Calculated properties

| formula | symmetry | functional | result |
|---|---|---|---|
| HgRhHf4 | P4/mmm | r2SCAN | shear modulus 57 GPa; Young's modulus 150 GPa |
| strontium pyrosulfate | P-1 | r2SCAN | shear modulus 6.6 GPa; Young's modulus 17.0 GPa; Poisson ratio 0.29; density 2.32 g/cm³; hydrostatic bulk modulus 4.2 GPa; universal anisotropy index 16 |
| PdLi2O3 | C2/m | r2SCAN | shear modulus 66 GPa; Young's modulus 168 GPa |
| cesium tribromocuprate(II) | C2221 | r2SCAN+rVV10 | shear modulus 11.7 GPa; Young's modulus 28.9 GPa; Poisson ratio 0.23; density 4.86 g/cm³; hydrostatic bulk modulus 17.9 GPa; universal anisotropy index 0.11 |
| V2ZnCuO7 | C2 | r2SCAN | shear modulus 32.0 GPa; Young's modulus 82.7 GPa; Poisson ratio 0.29; density 3.92 g/cm³; hydrostatic bulk modulus 57.2 GPa; universal anisotropy index 1.6 |
| CuPSe3 | P42/mnm | r2SCAN | shear modulus 12.1 GPa; Young's modulus 31.2 GPa; Poisson ratio 0.29; density 4.47 g/cm³; hydrostatic bulk modulus 22.4 GPa; universal anisotropy index 0.87 |
| K2Na2IrO4 | P21/c | r2SCAN | shear modulus 21.3 GPa; Young's modulus 56.0 GPa; Poisson ratio 0.32; density 4.43 g/cm³; hydrostatic bulk modulus 50.9 GPa; universal anisotropy index 1.3 |
| Mg2Ba2Sb2O | P63/mmc | r2SCAN+rVV10 | shear modulus 29.1 GPa; Young's modulus 71.9 GPa; Poisson ratio 0.24; density 4.89 g/cm³; hydrostatic bulk modulus 45.2 GPa; universal anisotropy index 0.22 |
| C8H8N2Br2 | C2/m | r2SCAN+rVV10 | shear modulus 6.4 GPa; Young's modulus 16.2 GPa; Poisson ratio 0.28; density 2.08 g/cm³; hydrostatic bulk modulus 11.2 GPa; universal anisotropy index 2.3 |
| Sc3Cu2CsSe6 | C2/m | r2SCAN | shear modulus 28 GPa; Young's modulus 70 GPa |
| Pt7Ge | Fm-3m | r2SCAN | shear modulus 46 GPa; Young's modulus 129 GPa |
| InZr6Mg | Pm-3 | r2SCAN | shear modulus 49.6 GPa; Young's modulus 126 GPa; Poisson ratio 0.27; density 6.31 g/cm³; hydrostatic bulk modulus 92.0 GPa; universal anisotropy index 0.27 |
| BiMg5La6 | Cmmm | r2SCAN | shear modulus 19.8 GPa; Young's modulus 50.5 GPa; Poisson ratio 0.28; density 5.09 g/cm³; hydrostatic bulk modulus 37.5 GPa; universal anisotropy index 2.5 |
| InCoMn2C | P4/mmm | r2SCAN | shear modulus 80.9 GPa; Young's modulus 206 GPa; Poisson ratio 0.27; density 7.70 g/cm³; hydrostatic bulk modulus 149 GPa; universal anisotropy index 0.09 |
| ScRhIrAl | F-43m | r2SCAN | shear modulus 106 GPa; Young's modulus 269 GPa; Poisson ratio 0.27; density 10.3 g/cm³; hydrostatic bulk modulus 196 GPa; universal anisotropy index 0.00 |
| Sn(IO3)4 | P-1 | r2SCAN+rVV10 | shear modulus 19.9 GPa; Young's modulus 51.6 GPa; Poisson ratio 0.30; density 5.21 g/cm³; hydrostatic bulk modulus 40.6 GPa; universal anisotropy index 4.5 |
| W13Ta3 | Pm-3m | r2SCAN | shear modulus 141 GPa; Young's modulus 365 GPa |
| Co2As2O5 | C2 | r2SCAN+U | shear modulus 7 GPa; Young's modulus 17 GPa |
| Ga6La4O15 | Ima2 | r2SCAN | shear modulus 50.7 GPa; Young's modulus 135 GPa; Poisson ratio 0.33; density 5.94 g/cm³; hydrostatic bulk modulus 130 GPa; universal anisotropy index 0.34 |
| GaZnScSi | Pmmm | r2SCAN | shear modulus 46.5 GPa; Young's modulus 119 GPa; Poisson ratio 0.28; density 5.40 g/cm³; hydrostatic bulk modulus 90.3 GPa; universal anisotropy index 0.20 |
| Mo7Nb | P4/mmm | r2SCAN | shear modulus 119 GPa; Young's modulus 309 GPa; Poisson ratio 0.30; density 9.98 g/cm³; hydrostatic bulk modulus 260 GPa; universal anisotropy index 0.32 |
| Ho3GaO6 | Cmc21 | r2SCAN | shear modulus 72.0 GPa; Young's modulus 188 GPa; Poisson ratio 0.30; density 8.46 g/cm³; hydrostatic bulk modulus 159 GPa; universal anisotropy index 0.40 |
| Ti4BN2 | Cmcm | r2SCAN | shear modulus 147 GPa; Young's modulus 365 GPa; Poisson ratio 0.24; density 4.98 g/cm³; hydrostatic bulk modulus 232 GPa; universal anisotropy index 0.11 |
| Ba3Zn4Al4 | I-43m | r2SCAN | shear modulus 27.6 GPa; Young's modulus 68.2 GPa; Poisson ratio 0.23; density 4.68 g/cm³; hydrostatic bulk modulus 42.6 GPa; universal anisotropy index 0.56 |